Calculated properties

Crystal, Symmetry, System, Functional, Result
trigonal CoIrSb2, "P-3m1, #164", -, r²SCAN, reflectance (450 nm) 40 %; reflectance (550 nm) 48 %; reflectance (633 nm) 52 %; reflectance (650 nm) 53 %
delafossite CuInO2, "R-3m, #166", "[1-100], [11-20] shear strain component = +1.5%", PET-OMat-S (machine-learned potential), energy relative to the unstrained cell 0.479 meV/atom; shear stress 0.740 GPa
monoclinic PbUO4, "C2/c, #15", -, r2SCAN shifted to the HSE06 gap + spin-orbit coupling, refractive index at 589 nm (at 35° from c) 2.21; refractive index at 589 nm (along b) 2.29; refractive index at 589 nm (at 20° from a) 2.37
diamond-cubic Ge, Fd-3m, P on Ge's site next to Sn on Ge's site, r²SCAN, binding energy (positive if they attract) (P_Ge(+1) + Sn_Ge(0) → P_Ge–Sn_Ge(+1)) 0.16 eV
tetragonal BaZrN2, "P4/nmm, #129", 300 K, r²SCAN, lattice thermal conductivity 4.9 W/(m K); isotopically pure lattice thermal conductivity 4.9 W/(m K); lattice thermal conductivity in 100 nm grains 3.8 W/(m K); lattice thermal diffusivity 2.6 mm²/s; isochoric heat capacity 1.87 MJ/(m³ K); heat capacity weighted anharmonic linewidth percent of frequency 2.2
monoclinic Ag5Zn2F12, "C2/m, #12", -, r²SCAN, density 5.62 g/cm³
monoclinic K2ZrSnSe4, "P2/m, #10", -, r2SCAN+rVV10, elastic constant (C44) 27.2 GPa; elastic constant (C55) 26.3 GPa; elastic constant (C66) 33.0 GPa; elastic constant (C15) -8.7 GPa; elastic constant (C25) 12.8 GPa; elastic constant (C35) -0.7 GPa
La3P2, R-3m, "(11-20) surface, 6.2 Å film", PBEsol, density of states within about 0.2 eV of the Fermi level 1.007 states/eV per atom